First-principles data

Sn₃FeMn₂ (Cmmm)
functional: r²SCAN
compression modulus: 74 GPa

V-phase AlSc₂Si₂
functional: r²SCAN
Tc with μ* = 0.10: 0.00 K
Tc with μ* = 0.16: 0.00 K

glassy W₀.₅₂Ta₀.₂₆Si₀.₁₅P₀.₀₇
functional: r²SCAN
remark: a learned potential made the glass; not converged
thermopower at 300 K: -0.5 μV/K

Sn₄Pd₃IrCa₂ (P-4m2)
functional: r²SCAN
DOS at E_F: 0.42 per eV per atom

Sn₂MnSr₂O₈ (C2/m), for T = 300 K
functional: r2SCAN+U
intragranular κ_lat along the a axis (grain size 100 nm): 4.0 W/mK
single-grain lattice thermal conductivity κ_l (b axis, 100 nm grain): 6.3 W/mK
single-grain lattice thermal conductivity κ_l (c axis, 100 nm grain): 5.3 W/mK

1T-VSe₂ (P-3m1), -1% [0001] uniaxial strain
functional: LDA
magnetic moment per atom: 0.00 μ_B/atom

CaC2-type BaO₂, O 1s photoelectron line, reference: IrO2, in space group 136
functional: r²SCAN
binding energy relative to the valence band maximum: 530.57 eV
core-electron binding energy shift (ΔCEBE): 0.57 eV
initial-state contribution to the binding energy shift: -1.43 eV
final-state contribution to the core-level shift: 2.00 eV

NiPt₂Ge (Fmmm)
functional: r²SCAN
F_vib including zero-point energy at 50 K: 25 meV/atom
F_vib including zero-point energy at 100 K: 20 meV/atom
F_vib including zero-point energy at 200 K: -3 meV/atom
F_vib including zero-point energy at 298 K: -37 meV/atom
F_vib including zero-point energy at 600 K: -185 meV/atom
F_vib including zero-point energy at 1000 K: -442 meV/atom

AgAuIn₂ (Fm-3m), using the Mg₂AuAg cell parameters
functional: LDA
remark: doubtful
mean magnitude of the group velocity on the Fermi surface: 10.65 10⁵ m/s

GaNiPt₂ (P4/mmm)
functional: r²SCAN
formation energy per atom: -0.47 eV per atom

GaCu₂Ac₃O₉ (P-3m1)
functional: HSE
magnitude of the largest Cu magnetic moment within atomic spheres: 1.02 μB
magnitude of the largest O magnetic moment within atomic spheres: 0.11 μB

C₁₀H₂₄BrN₂NaO₅ (C2)
functional: r²SCAN
Kurtz–Perry effective second-harmonic generation coefficient d_KP: 0.27 pm/V
maximum SHG coefficient d for parallel pump and harmonic polarizations: 0.42 pm/V
Miller's ratio: 0.080 pm/V

Ti2AuGa (Pmm2)
functional: r²SCAN
formation energy per atom: -0.49 eV per atom

ordered Ga₀.₅Al₀.₅Te₀.₃₇₅Se₀.₆₂₅ (P3m1), P dopant on a Se site (PSe) (site 2 of 5), 1-in-20 replacement
functional: rVV10
remark: doubtful: the moment doesn't fit the electron count, so bands are partly filled on this k-mesh
total spin moment m_s of the cell: 0.556 μB
largest atomic spin magnetic moment: 0.078 μB

Ag3Au4Al2 (C2/m)
functional: r²SCAN
L*: 88
a* value: 0.00
CIELAB b* (+ yellow, − blue): 9
colour coordinate C* (CIELAB): 9

TaZn₂N₃ (Cmc2₁), H at an interstitial site (Hᵢ)
functional: r2SCAN with HSE06 band edges
(+1/-1) transition level above the valence band: 2.70 eV
(+1/-1) transition level below the conduction band: 0.79 eV

ordered Cd₀.₅Hg₀.₅S (Pmc2₁)
functional: optB88-vdW
calculated energy gap: 0.26 eV

BeZnSe₂ (I-42d), Li dopant on a Zn site (LiZn), growth conditions most conducive to defect formation
functional: r2SCAN with HSE06 band edges
remark: further charges may be stable
formation energy (E_F = E_g/2): -0.48 eV

RbZnBP2O8 (P-1), electrons
functional: HSE06 + spin-orbit coupling
maximum power factor per unit relaxation time (PF/τ) at 300 K: 3.1 ×10¹⁰ W/(m K² s)
maximum power factor per unit relaxation time (PF/τ) at 600 K: 8.5 ×10¹⁰ W/(m K² s)
maximum power factor per unit relaxation time (PF/τ) at 900 K: 15 ×10¹⁰ W/(m K² s)

In₂O, freestanding sheet, two monolayers stacked with a 180° twist, indium above deeper-lying indium
functional: r2SCAN+D3(BJ)
workfunction: 4.26 eV

ordered In₀.₇₅Al₀.₂₅As (Pmm2)
functional: rev-vdW-DF2
remark: doubtful: it includes the strain energy of another functional's geometry
formation energy per atom: -0.26 eV per atom

Al₃Ga₃PAs₅ (P1), neutral missing Ga atom (VGa) (site 2 of 3), 24-atom supercell, elemental reference states
functional: HSE
remark: doubtful: it includes the strain energy of another functional's geometry
formation energy: 4.14 eV

Bi16Te3 (R-3m)
functional: r2SCAN+rVV10
Bi 6s contribution to N(E_F) in states per eV per Bi atom: 0.007
Bi 6p contribution to N(E_F) in states per eV per Bi atom: 0.061
Te 5s contribution to N(E_F) in states per eV per Te atom: 0.011
Te 5p contribution to N(E_F) in states per eV per Te atom: 0.018

amorphous Si60H21C19 at 2.053 g/cm³
functional: r2SCAN with HSE06's shift
remark: a learned potential made the glass; this method failed a lab check: refractive index
refractive index at 633 nm: 3.266